{"formula": "NiRu2Pt2", "sg": "I4/mmm, no. 139", "xc": "r²SCAN", "Re εr at 633 nm wavelength": -25, "imaginary dielectric function ε2(633 nm)": 40}
{"formula": "Ni3InTe2", "sg": "I4/mmm, no. 139", "xc": "r²SCAN", "Re εr at 633 nm wavelength": 1.5, "imaginary dielectric function ε2(633 nm)": 19}
{"formula": "Hf2TaC3", "sg": "Pnma, no. 62", "xc": "r²SCAN", "Re εr at 633 nm wavelength": 4.4, "imaginary dielectric function ε2(633 nm)": 5.8}
{"formula": "Sc2NiGe2", "sg": "P4/mbm, no. 127", "xc": "r²SCAN", "Re εr at 633 nm wavelength": 9.3, "imaginary dielectric function ε2(633 nm)": 21}
{"formula": "Ba2IrGaN", "sg": "P4/mmm", "xc": "r2SCAN+rVV10", "Re εr at 633 nm wavelength": -7.4, "imaginary dielectric function ε2(633 nm)": 6.4}
{"formula": "YAuSi", "sg": "P6_3/mmc, no. 194", "xc": "r²SCAN", "Re εr at 633 nm wavelength": -7.0, "imaginary dielectric function ε2(633 nm)": 15}
{"formula": "Ag5AuZn2", "sg": "Pbam, no. 55", "xc": "r²SCAN", "Re εr at 633 nm wavelength": -16, "imaginary dielectric function ε2(633 nm)": 4.1}
{"formula": "USn3", "sg": "Pm-3m, no. 221", "xc": "r²SCAN", "Re εr at 633 nm wavelength": -11, "imaginary dielectric function ε2(633 nm)": 26}
{"formula": "Ni3Au2Zn4", "sg": "C2/m, no. 12", "xc": "r²SCAN", "Re εr at 633 nm wavelength": -6.3, "imaginary dielectric function ε2(633 nm)": 15}
{"formula": "BaGaAl", "sg": "P4/nmm", "xc": "r²SCAN", "Re εr at 633 nm wavelength": 3.3, "imaginary dielectric function ε2(633 nm)": 27}
{"formula": "Ni3Ir", "sg": "Imm2, no. 44", "xc": "r²SCAN", "Re εr at 633 nm wavelength": -17, "imaginary dielectric function ε2(633 nm)": 31}
{"formula": "SrRh2B2N", "sg": "I4/mmm, no. 139", "xc": "r²SCAN", "Re εr at 633 nm wavelength": 2.9, "imaginary dielectric function ε2(633 nm)": 15}